Simulation summary

[r2SCAN meta-GGA] HfNi2Pd (P4/mmm): Vzz(Hf) = 0.51 ×10²¹ V/m², electric field gradient asymmetry η at the hafnium nucleus = 0.00, abs(CQ) for Hf = 41.6 MHz, Hf NQR frequency ν_NQR (highest line) = 8.91 MHz, Vzz(Ni) = -3.82 ×10²¹ V/m², electric field gradient asymmetry η at the nickel nucleus = 0.64
[r2SCAN meta-GGA] LaPt2 (P6/mmm): Vzz(La) = -5.19 ×10²¹ V/m², electric field gradient asymmetry η at the lanthanum nucleus = 0.00, abs(CQ) for La = 25.8 MHz, La NQR frequency ν_NQR (highest line) = 5.54 MHz